Simulation summary

Task: estimate the DFT-r2SCAN result for Ba2ScSnO6 in Fm-3m.
Answer: formation energy -2.79 eV per atom

Q: What does SevenNet-l3i5 (machine-learned potential) give for SrMnZn3 in Pm-3m (remark: not the ground state)?
A: The bulk modulus is 48 GPa.

Q: What does revTPSS give for a neutral Se-on-S antisite in Cd2Hg2SSe3 in R3m (32-atom cell, from the pure elements) (remark: doubtful: it includes the strain energy of another functional's geometry)?
A: The formation energy is 0.01 eV.

Q: What does DFT-r2SCAN give for the (110) face of Zr-Cu-Zn compound ZrCu₂Zn in #225 (film thickness 6.5 Å)?
A: The work function is 4.02 eV.

Task: estimate the BEEF-vdW result for Rb2AuBr in P4/mmm.
Answer: lowest optical phonon at the zone centre (negative if imaginary) 37.49 cm⁻¹

Task: estimate the N12 result for CuGaSn in F-43m.
Answer: lowest optical phonon at the zone centre (negative if imaginary) 132.7 cm⁻¹

Q: What does DFT-r2SCAN give for GaOF in #92 (evaluated at temperature T = 300 K)?
A: The median free path (heat carriers) is 33 nm, the median speed (heat carriers) is 3.0 km/s and the median lifetime (heat carriers) is 9.0 ps.

Task: estimate the r²SCAN+rVV10 result for R-3m KYS2(10-14) on I-42d CuInSe2(110).
Answer: work of separation 0.557 J/m², shortest distance across 2.30 Å and interface dipole -1.43 eV